Simulation summary

Crystal	Space group	Method	Result
tetragonal Sr2LaAgF8	I4/mmm	HSE	cell volume (Z = 2) 393.0 Å³
tetragonal Ag3BiS4	I-42m	DFT-LDA	cell volume (Z = 2) 372.3 Å³
tetragonal La2ZrTiGe2	P-4m2	r²SCAN	cell volume 147.0 Å³; number of formula units Z 1
monoclinic TlCuO	P2_1/m	r2SCAN+U	cell volume (Z = 8) 457.4 Å³; volume per atom 19.06 Å³
monoclinic ZnAuGaSe3	Cm	r2SCAN+rVV10	cell volume 283.0 Å³; number of formula units Z 2
tetragonal K2ClF	P4/mmm	PET-MAD-S 1.6 (machine-learned potential)	cell volume 104.3 Å³; number of atoms in the cell 4
triclinic Li3Hg2In3SeS7	P1	HSE	cell volume (Z = 1) 383.9 Å³
monoclinic ZrTa5C5	C2/m	r²SCAN	cell volume (22 atoms) 269.3 Å³; volume per atom 12.24 Å³